Simulation summary

Crystal & Symmetry & Theory & Result \\
\hline
MnSrF6 & R-3m & r2SCAN+U & unit cell volume (hexagonal axes) 297.1 Å³; number of formula units Z 3; volume per atom 12.38 Å³ \\
RuNi & Pm-3m & CHGNet 0.3.0 (machine-learned potential) & unit cell volume 25.17 Å³; number of atoms in the cell 2 \\
InPbAgS3 & Cm & DFT-r2SCAN & unit cell volume 326.0 Å³; number of formula units Z 2 \\
Co2YGe2 & Fmmm & PET-OMat-S (machine-learned potential) & unit cell volume (20 atoms) 317.5 Å³ \\
Ru5Nb4Ti & P4/mmm & DFT-r2SCAN & unit cell volume (10 atoms) 155.0 Å³; volume per atom 15.50 Å³ \\
Zn2SbFe3O8 & R-3m & DFT-HSE06 & unit cell volume (hexagonal axes) 475.0 Å³; number of formula units Z 3 \\
GeSbBr & P-3m1 & r2SCAN+D4 & unit cell volume 196.5 Å³; number of atoms in the cell 6; volume per atom 32.75 Å³ \\
Ag2TaSbO6 & C2/c & SCAN & unit cell volume 1135 Å³; number of formula units Z 8 \\
VTaO5 & I4mm & DFT-PBEsol & unit cell volume (Z = 2) 237.8 Å³; volume per atom 16.98 Å³ \\
Ta2Si & Pnma & DFT-r2SCAN & unit cell volume 194.8 Å³; number of formula units Z 4 \\
SbF5 & I4/m & HSE06+D3 & unit cell volume 177.3 Å³; number of formula units Z 2 \\
Zn3MgS4 & Pmm2 & DFT-r2SCAN & unit cell volume 162.6 Å³; number of formula units Z 1 \\
Ge2Si & I41/amd & Tersoff (force field) & unit cell volume 260.5 Å³; number of formula units Z 4 \\
CoLiK2Cl6 & C2/m & r2SCAN+rVV10 & unit cell volume (20 atoms) 453.0 Å³; volume per atom 22.65 Å³ \\
PrRbSe2 & R-3m & r2SCAN+rVV10 & unit cell volume (hexagonal axes, 12 atoms) 392.9 Å³ \\
Si-I & - & optB88-vdW & unit cell volume (8 atoms) 163.6 Å³ \\
luberoite (Pt5Se4) & - & DFT-PBE & unit cell volume 345.6 Å³; number of atoms in the cell 18; volume per atom 19.20 Å³ \\
Al3InAs4 & Cm & DFT-PBEsol & unit cell volume 385.9 Å³; number of formula units Z 2; volume per atom 24.12 Å³ \\
RuIr & R-3m & WC & unit cell volume (hexagonal axes) 82.91 Å³; number of formula units Z 3 \\
FeCaO3 & P2_1/c & DFT-r2SCAN & unit cell volume 211.0 Å³; number of formula units Z 4 \\
CuCo3 & Cmmm & PET-OMat-S (machine-learned potential) & unit cell volume 88.71 Å³; number of atoms in the cell 8 \\
cubic inverse perovskite Sr3GeO & - & r2SCAN+D3(BJ) & unit cell volume 126.9 Å³; number of atoms in the cell 5 \\
B5P3AsSb & R3m & DFT-PBEsol & unit cell volume (hexagonal axes) 394.6 Å³; number of formula units Z 3; volume per atom 13.15 Å³ \\
Al6C3N2 & R-3m & DFT-r2SCAN & unit cell volume (hexagonal axes) 369.6 Å³; number of atoms in the cell 33 \\